Computed values

| compound | space group | system | method | result |
|---|---|---|---|---|
| monoclinic Bi<sub>6</sub>VO<sub>8</sub>(PO<sub>4</sub>)<sub>2</sub> | C2 | - | r2SCAN+U | 11 component of the elastic stiffness tensor in Voigt notation 104 GPa; 12 component of the elastic stiffness tensor in Voigt notation 25.4 GPa; 13 component of the elastic stiffness tensor in Voigt notation 38.0 GPa; 22 component of the elastic stiffness tensor in Voigt notation 151 GPa; 23 component of the elastic stiffness tensor in Voigt notation 29.0 GPa; 33 component of the elastic stiffness tensor in Voigt notation 144 GPa |
| orthorhombic BaCaGa<sub>4</sub>O<sub>8</sub> | Imm2 | holes in the valence band | HSE06 + spin-orbit coupling | peak relaxation-time-normalized power factor at room temperature 10 ×10¹⁰ W/(m K² s); peak relaxation-time-normalized power factor at 600 K 17 ×10¹⁰ W/(m K² s); peak relaxation-time-normalized power factor at 900 K 19 ×10¹⁰ W/(m K² s) |
| tetragonal BaMgO<sub>2</sub> | P4/nmm | Mn substitutional on Mg (Mn<sub>Mg</sub>) | HSE06 | ε(+2/+1) − E<sub>v</sub> 1.06 eV; E<sub>c</sub> − ε(+2/+1) 3.13 eV; ε(+1/0) − E<sub>v</sub> 2.64 eV; E<sub>c</sub> − ε(+1/0) 1.55 eV |
| tetragonal Ga<sub>2</sub>Te<sub>5</sub> | I4/m | - | r2SCAN | average static dielectric constant 21.7; mean polar optical phonon energy 19 meV; average phonon energy 14 meV |